DFT results

| crystal | symmetry | functional | result |
|---|---|---|---|
| GeAl2O4 | Ama2, #40 | DFT-r2SCAN | cell volume (Z = 4) 384.9 Å³ |
| Ca2LuSbO6 | C2/m, #12 | PBEsol+D3 | unit cell volume 255.4 Å³; number of atoms in the cell 20 |
| ThCoAu | P63/mmc | PET-OMat-S (machine-learned potential) | volume of the unit cell (Z = 2) 127.3 Å³ |
| InPSSe3 | P1 | DFT-r2SCAN | unit cell volume 167.2 Å³; number of atoms in the cell 6 |
| β-germanium(II) telluride | - | DFT-r2SCAN | unit cell volume 211.7 Å³; number of atoms in the cell 8 |
| In2Ga2STe5 | Cm, #8 | SevenNet-l3i5 (machine-learned potential) | unit cell volume 675.3 Å³; number of formula units Z 2; volume per atom 33.77 Å³ |
| V2Ni | Fmmm, #69 | r²SCAN+rVV10 | cell volume 144.4 Å³; number of formula units Z 4 |
| HfWO4 | F222, #22 | PET-MAD-S 1.6 (machine-learned potential) | conventional cell volume 305.0 Å³; number of formula units Z 4; volume per atom 12.71 Å³ |
| Ga2Al3PSb4 | R3m, #160 | r²SCAN+D3(BJ)+SOC | unit cell volume (hexagonal axes) 806.9 Å³; number of formula units Z 3 |
| MgPtCuGa | F-43m, #216 | DFT-PBEsol | unit-cell volume (16 atoms) 229.8 Å³; volume per atom 14.36 Å³ |
| TaNb2 | Fd-3m, #227 | DFT-HSE06 | unit-cell volume 440.6 Å³; number of atoms in the cell 24 |
| YRh4B4 | P4_2/nmc, #137 | DFT-r2SCAN | cell volume (Z = 2) 209.0 Å³ |
| Ti2Ni9Ge | R-3m, #166 | DFT-r2SCAN | conventional cell volume (hexagonal axes) 405.7 Å³; number of formula units Z 3 |
| Rb2KTlI4 | P2/m, #10 | PET-MAD-S 1.6 (machine-learned potential) | conventional cell volume (8 atoms) 378.2 Å³ |
| Sc3Ru2Co | P4/mmm | DFT-PBEsol | volume of the unit cell 92.63 Å³; number of atoms in the cell 6 |
| Sc5AlN6 | C2/m, #12 | SevenNet-0 (machine-learned potential) | cell volume 264.3 Å³; number of atoms in the cell 24; volume per atom 11.01 Å³ |
| Ag2I3 | R-3c | GFN1-xTB (tight binding) | conventional cell volume (hexagonal axes, Z = 6) 969.7 Å³; volume per atom 32.32 Å³ |
| Si3C4 | Pbam, #55 | r²SCAN+rVV10 | unit cell volume (Z = 8) 562.2 Å³ |
| B4Sb3P | P-43m, #215 | DFT-PBE | cell volume V 132.2 Å³; number of atoms in the cell 8 |
| Sr2As5P | Cm, #8 | MACE-MPA-0 (machine-learned potential) | cell volume V 399.7 Å³; number of formula units Z 2 |
| Li7Pd | Fm-3m, #225 | DFT-r2SCAN | volume of the unit cell (32 atoms) 532.8 Å³; volume per atom 16.65 Å³ |
| Cd2SeTe | R3m, #160 | DFT-PBEsol | volume of the conventional unit cell (hexagonal axes) 373.9 Å³; number of atoms in the cell 12 |
| Cu2CdSiO4 | C2/m | SevenNet-l3i5 (machine-learned potential) | volume of the conventional unit cell (16 atoms) 193.7 Å³; volume per atom 12.11 Å³ |
| TaFeGe | F-43m, #216 | DFT-r2SCAN | unit-cell volume (12 atoms) 189.1 Å³ |
| manganic oxide (Mn2O3) | C2/c, #15 | r²SCAN+U+rVV10 | unit cell volume (Z = 4) 205.4 Å³; volume per atom 10.27 Å³ |
| ZrTa | P-3m1, #164 | DFT-r2SCAN | unit cell volume (4 atoms) 82.07 Å³ |
| Zr3Fe2Cu | P4/mmm, #123 | DFT-r2SCAN | volume of the conventional unit cell (Z = 1) 97.44 Å³; volume per atom 16.24 Å³ |
| La6YAl | P4/mmm | DFT-r2SCAN | cell volume (Z = 1) 269.5 Å³; volume per atom 33.69 Å³ |
| CdInAlO4 | Imma | SevenNet-l3i5 (machine-learned potential) | volume of the conventional unit cell (28 atoms) 352.1 Å³; volume per atom 12.57 Å³ |
| TiNbN2 | R-3m, #166 | MACE-MPA-0 (machine-learned potential) | cell volume (hexagonal axes) 122.5 Å³; number of atoms in the cell 12 |
| Rb3K2CuAsP | R3m, #160 | DFT-r2SCAN | volume of the conventional unit cell (hexagonal axes, 24 atoms) 762.3 Å³ |
| Cu2AsPS2 | C2221 | DFT-r2SCAN | unit cell volume 434.6 Å³; number of atoms in the cell 24 |